Calculated properties

Fe3B2 (P4/mbm), P = 6 GPa
functional: PBEsol+DMFT
electronic heat capacity coefficient γ: 77.05 mJ/(mol K²)

NbMoMgC (P-3m1)
functional: PBEsol+DMFT
electronic heat capacity coefficient γ: 8.028 mJ/(mol K²)

PbMn2N3 (Cmcm)
functional: PBEsol+DMFT
electronic heat capacity coefficient γ: 9.654 mJ/(mol K²)

Pd3S2 (R32), (0001) slab, film 10.3 angstroms in thickness
functional: PBEsol+DMFT
electronic heat capacity coefficient γ: 4.990 mJ/(mol K²)

PtNi2Ga (I-4m2), (100) surface, 3.7 Å film
functional: PBEsol+DMFT
electronic heat capacity coefficient γ: 27.460 mJ/(mol K²)

TiInSn (Cmcm), constrained to the ZrInSn lattice
functional: PBEsol+DMFT
electronic heat capacity coefficient γ: 7.662 mJ/(mol K²)

Hf2Zr2Ir2CoNi (P-4m2)
functional: PBEsol+DMFT
electronic heat capacity coefficient γ: 29.008 mJ/(mol K²)

TaPdNi2 (P4/mmm)
functional: PBEsol+DMFT
electronic heat capacity coefficient γ: 12.840 mJ/(mol K²)

Cr6CoAl (P4/mmm)
functional: PBEsol+DMFT
electronic heat capacity coefficient γ: 57.096 mJ/(mol K²)

CoAu2SnIn (P3m1)
functional: PBEsol+DMFT
electronic heat capacity coefficient γ: 14.725 mJ/(mol K²)

NbAg2Au (I4/mmm)
functional: PBEsol+DMFT
electronic heat capacity coefficient γ: 6.064 mJ/(mol K²)

LaRh2Zn5 (Immm)
functional: PBEsol+DMFT
electronic heat capacity coefficient γ: 8.328 mJ/(mol K²)

RuAl6Si2 (P-62m), (10-10) slab, film 5.8 angstroms in thickness
functional: PBEsol+DMFT
electronic heat capacity coefficient γ: 5.859 mJ/(mol K²)

β-manganese monoboride (MnB), +1% isotropic strain within the (100) plane
functional: PBEsol+DMFT
electronic heat capacity coefficient γ: 21.84 mJ/(mol K²)
experiment: unstrained MnB (Pnma): Sommerfeld coefficient 5.48 mJ/(mol K²)

TiTaAlC (P63mc)
functional: PBEsol+DMFT
electronic heat capacity coefficient γ: 2.944 mJ/(mol K²)

Sr3Ni (P6322)
functional: PBEsol+DMFT
electronic heat capacity coefficient γ: 1.920 mJ/(mol K²)

Y3NiZn2Al3 (P-62m)
functional: PBEsol+DMFT
electronic heat capacity coefficient γ: 14.193 mJ/(mol K²)

TiPtSe3Te (P3m1)
functional: PBEsol+DMFT
electronic heat capacity coefficient γ: 7.476 mJ/(mol K²)

RuCo5Al4 (P4/mmm), P = 5 GPa
functional: PBEsol+DMFT
electronic heat capacity coefficient γ: 36.35 mJ/(mol K²)

RbMoTeO6 (P312), -1% uniaxial strain along [0001]
functional: PBEsol+DMFT
electronic heat capacity coefficient γ: 7.515 mJ/(mol K²)

ZrNbCN (P21/m)
functional: PBEsol+DMFT
electronic heat capacity coefficient γ: 3.360 mJ/(mol K²)

Mg2NiAg (P4/mmm), (110) slab, film 6.5 angstroms in thickness
functional: PBEsol+DMFT
electronic heat capacity coefficient γ: 3.692 mJ/(mol K²)

TiCuAl2 (P4/mmm)
functional: PBEsol+DMFT
electronic heat capacity coefficient γ: 4.812 mJ/(mol K²)

Ta5NbSi2 (P-4m2)
functional: PBEsol+DMFT
electronic heat capacity coefficient γ: 23.744 mJ/(mol K²)